Calculated properties

scheelite ScVO4 by r²SCAN => E_above_hull 24 meV per atom, crystal binding energy relative to isolated atoms 6.46 eV/atom, volumetric mass density 4.25 g/cc; vs experimental value: ScVO4 (I41/amd): density 3600 kg/m³